{"formula": "KAuF6", "sg": "R-3m", "xc": "r²SCAN", "mass per unit volume [g/cm3]": 4.80, "decomposition energy (negative if stable) [meV/atom]": 6, "cohesive energy (E_coh) [eV/atom]": 2.88}
{"formula": "RhSb", "sg": "P6_3/mmc", "xc": "r2SCAN+rVV10", "mass per unit volume [g/cm3]": 9.84, "decomposition energy (negative if stable) [meV/atom]": 15, "cohesive energy (E_coh) [eV/atom]": 4.83, "density of states at the Fermi energy [per eV per atom]": 0.42, "measured": "RhSb (Pnma): density = 10.27 g/cm³ (X-ray density)"}
{"formula": "orthorhombic strontium tin oxide", "sg": "Pnma", "xc": "r2SCAN+rVV10", "mass per unit volume [g/cm3]": 6.43, "decomposition energy (negative if stable) [meV/atom]": -53, "cohesive energy (E_coh) [eV/atom]": 5.36, "measured": "density = 6.56 g/cm³ (orthorhombic, powder, X-ray density)"}
{"formula": "AgH3Sr", "sg": "Pm-3m", "xc": "r²SCAN", "mass per unit volume [g/cm3]": 5.27, "decomposition energy (negative if stable) [meV/atom]": 111, "cohesive energy (E_coh) [eV/atom]": 2.62, "density of states at the Fermi energy [per eV per atom]": 0.04}
{"formula": "As2Cs2Mn2O9", "sg": "R-3m", "xc": "r2SCAN+U", "mass per unit volume [g/cm3]": 4.34}
{"formula": "As4Be4K3", "sg": "P-6m2", "xc": "r²SCAN", "mass per unit volume [g/cm3]": 2.80, "cohesive energy (E_coh) [eV/atom]": 3.04, "density of states at the Fermi energy [per eV per atom]": 0.41}
{"formula": "LiLuS2", "sg": "P-3m1", "xc": "r2SCAN+rVV10", "mass per unit volume [g/cm3]": 5.28, "decomposition energy (negative if stable) [meV/atom]": 47, "cohesive energy (E_coh) [eV/atom]": 5.15}
{"formula": "LiMnAlF6", "sg": "P312", "xc": "r2SCAN+U", "mass per unit volume [g/cm3]": 3.53, "decomposition energy (negative if stable) [meV/atom]": -17, "measured": "LiMnAlF6 (trigonal): density = 3.45 g/cm³ (X-ray density)"}
{"formula": "Au3Ca8", "sg": "R-3m", "xc": "r²SCAN", "mass per unit volume [g/cm3]": 3.83, "cohesive energy (E_coh) [eV/atom]": 2.90}
{"formula": "Hf2N8ScTi5", "sg": "I4/mmm", "xc": "r²SCAN", "mass per unit volume [g/cm3]": 7.59, "decomposition energy (negative if stable) [meV/atom]": 40, "cohesive energy (E_coh) [eV/atom]": 6.85, "density of states at the Fermi energy [per eV per atom]": 0.42}
{"formula": "RbMgPS4", "sg": "I222", "xc": "r2SCAN+rVV10", "mass per unit volume [g/cm3]": 2.32, "decomposition energy (negative if stable) [meV/atom]": 20, "cohesive energy (E_coh) [eV/atom]": 3.69}
{"formula": "Li4Pd2SnSi", "sg": "P-4m2", "xc": "r²SCAN", "mass per unit volume [g/cm3]": 5.60, "decomposition energy (negative if stable) [meV/atom]": 3, "cohesive energy (E_coh) [eV/atom]": 3.36, "density of states at the Fermi energy [per eV per atom]": 0.33}
{"formula": "Ca2Rh3Sc", "sg": "R-3m", "xc": "PBE", "mass per unit volume [g/cm3]": 6.15, "decomposition energy (negative if stable) [meV/atom]": 58, "cohesive energy (E_coh) [eV/atom]": 4.71, "density of states at the Fermi energy [per eV per atom]": 0.74}
{"formula": "Ba4FI4P", "sg": "I222", "xc": "r2SCAN+rVV10", "mass per unit volume [g/cm3]": 4.54, "decomposition energy (negative if stable) [meV/atom]": 176, "cohesive energy (E_coh) [eV/atom]": 4.02}
{"formula": "B2 RhSm", "xc": "PBE", "mass per unit volume [g/cm3]": 9.80, "decomposition energy (negative if stable) [meV/atom]": 11, "density of states at the Fermi energy [per eV per atom]": 0.63}
{"formula": "SrNiO2", "sg": "Cmcm", "xc": "r2SCAN+U", "mass per unit volume [g/cm3]": 5.36, "decomposition energy (negative if stable) [meV/atom]": 128}
{"formula": "BiCaK", "sg": "F-43m", "xc": "r²SCAN", "mass per unit volume [g/cm3]": 4.24, "decomposition energy (negative if stable) [meV/atom]": 302, "cohesive energy (E_coh) [eV/atom]": 2.32}
{"formula": "F7LiMn2Ni", "sg": "P-1", "xc": "r2SCAN+U", "mass per unit volume [g/cm3]": 4.00, "decomposition energy (negative if stable) [meV/atom]": 58}
{"formula": "O5RbSnTa", "sg": "P2_1/m", "xc": "r²SCAN", "mass per unit volume [g/cm3]": 5.84, "decomposition energy (negative if stable) [meV/atom]": 67, "cohesive energy (E_coh) [eV/atom]": 5.69}
{"formula": "δ′-Al3Li", "sg": "Pm-3m", "xc": "r²SCAN", "mass per unit volume [g/cm3]": 2.28, "cohesive energy (E_coh) [eV/atom]": 3.17, "density of states at the Fermi energy [per eV per atom]": 0.302}
{"formula": "Cs6OTe2", "sg": "Fm-3m", "xc": "r2SCAN+rVV10", "mass per unit volume [g/cm3]": 4.79, "decomposition energy (negative if stable) [meV/atom]": -68, "cohesive energy (E_coh) [eV/atom]": 2.70}
{"formula": "ClMn2N", "sg": "Pna2_1", "xc": "r2SCAN+rVV10", "mass per unit volume [g/cm3]": 3.92, "decomposition energy (negative if stable) [meV/atom]": 181, "cohesive energy (E_coh) [eV/atom]": 4.10}
{"formula": "I2LiMn2N", "sg": "I4mm", "xc": "r²SCAN", "mass per unit volume [g/cm3]": 4.65, "cohesive energy (E_coh) [eV/atom]": 3.29}
{"formula": "Cu3Ga2Ge3Y4", "sg": "P-6m2", "xc": "PBE", "mass per unit volume [g/cm3]": 6.25, "decomposition energy (negative if stable) [meV/atom]": 62, "cohesive energy (E_coh) [eV/atom]": 4.28, "density of states at the Fermi energy [per eV per atom]": 0.53}